DFT results

orthorhombic perovskite ScVO3, u: 8.0, double counting: following, bands: r2scan, kelvin: 600 by r2SCAN+DMFT at 600 K with U = 8 eV -> magnetic ions' share of the states at the poorer edge of the gap by DMFT, taken as 0 if there is no gap or a wide band sets it 84 %
La3Pd2Ga2 (Pbcm) by r²SCAN -> electrons per atom (filled shells, Ga 4s) 1.2, band centre from the Fermi level (filled shells, Ga 4s) -6.23 eV, electrons per atom (filled shells, Ga 4p) 2.2, band centre from the Fermi level (filled shells, Ga 4p) -1.72 eV
wurtzite ZnO (P6_3mc), Na-Cl pair (NaZn–ClO) by r²SCAN (remark: a level of Na_Zn may be missing) -> binding energy (positive if they attract) (Cl_O(+1) + Na_Zn(-1) → Cl_O–Na_Zn(0)) 0.67 eV
beta-SrNH, Li-on-Sr substitution (LiSr) by DD-RSH-CAM -> transition level above valence band (+1/-1) 1.09 eV, transition level below conduction band (+1/-1) 3.02 eV
Sr3Pt2Cu4 (C2/m) by r²SCAN -> elastic constant (C11) 95.1 GPa, elastic constant (C12) 51.6 GPa, elastic constant (C13) 40.1 GPa, elastic constant (C22) 120 GPa, elastic constant (C23) 53.8 GPa, elastic constant (C33) 103 GPa
Sn3Bi2 (Immm) by r2SCAN+rVV10 -> colour CIELAB (L*) 92, colour CIELAB (a*) -1, colour CIELAB (b*) -1, colour CIELAB (C*) 1
spinel Y2MgS4, Y self-interstitial (Y_i) by r2SCAN with HSE06 band edges (remark: further charges may be stable) -> emission width at 300 K (hole capture at charge +2) 0.31 eV
Mn4Co3Ru (Pmmm) by r2SCAN+SOC -> spin magnetisation 1.86 T